Calculations on ordered Ta<sub>0.5</sub>Nb<sub>0.5</sub>N (space group Pmm2, #25) (m/n superlattice, m = 1, n = 1) with DFT (r2SCAN) yield an average nearest-neighbor distance around Nb (CN = 3) of 2.131 angstrom.